DFT results

melt-quenched amorphous copper-niobium-nickel-titanium-zirconium (25 at.% Cu, 18.8 at.% Nb, 18.8 at.% Ni, 18.8 at.% Ti and 18.8 at.% Zr); r²SCAN (remark: a learned potential made the glass; this method failed its lab check); thermal conductivity at 100 K 2.05 W m-1 K-1; thermal conductivity at 150 K 2.91 W m-1 K-1; thermal conductivity at 200 K 3.73 W m-1 K-1; thermal conductivity at 250 K 4.54 W m-1 K-1; thermal conductivity at 400 K 6.95 W m-1 K-1; thermal conductivity at 500 K 8.56 W m-1 K-1
amorphous W50Ir40Ta10; r²SCAN (remark: a learned potential made the glass; this method failed its lab check); thermal conductivity at 100 K 1.99 W m-1 K-1; thermal conductivity at 150 K 2.80 W m-1 K-1; thermal conductivity at 200 K 3.58 W m-1 K-1; thermal conductivity at 250 K 4.35 W m-1 K-1; thermal conductivity at 400 K 6.71 W m-1 K-1; thermal conductivity at 500 K 8.32 W m-1 K-1
melt-quenched amorphous Ca<sub>3</sub>AlGa; r²SCAN (remark: a learned potential made the glass; this method failed its lab check); thermal conductivity at 100 K 1.19 W m-1 K-1; thermal conductivity at 150 K 1.66 W m-1 K-1; thermal conductivity at 200 K 2.12 W m-1 K-1; thermal conductivity at 250 K 2.57 W m-1 K-1; thermal conductivity at 400 K 3.96 W m-1 K-1; thermal conductivity at 500 K 4.92 W m-1 K-1